Computed values

Mg4TeSe3 (Pmn2_1), ion: Mn2+, site: Mg by r2SCAN+U, scaled to measurement -> E_em(Mn²⁺) from r²SCAN+U 2.306 eV